Computed values

CuNiSn (No. 139) was studied in GGA-PBEsol, where its lowest optical phonon at the zone centre (negative if imaginary) equals 97.72 cm⁻¹, its mean linear thermal expansion coefficient at 300 K equals 13.28 10⁻⁶/K, its mean Grüneisen parameter at 300 K equals 1.998, its heat capacity at constant pressure at 300 K equals 73.86 J/(mol K) and its entropy at 298.15 K equals 106.56 J/(mol K).
Within r²SCAN, AgMgPdSc (No. 216) is found to have an energy above hull of 27 meV/atom, a cohesive energy of 3.71 eV/atom, a states at Fermi level of 0.61 per eV per atom, an unenhanced Sommerfeld coefficient of 5.72 mJ/(mol K²) and a density of 6.60 g/cm³.